Simulation summary

When AlBiTe₃ (space group P2₁/m) is calculated with r²SCAN+rVV10, the mean Bader atomic volume of bismuth is 28.8 Å³, the mean Bader atomic volume of aluminum is 8.6 Å³ and the mean Bader atomic volume of tellurium is 48.2 Å³.